DFT results

formula	symmetry	functional	remark	total magnetic moment [μB/formula unit]
TaHfVSe₆	P3m1	PBE+D3(BJ)	another spin order may be lower	1.1
NiVSi₂	Pnma	r2SCAN meta-GGA	-	0.00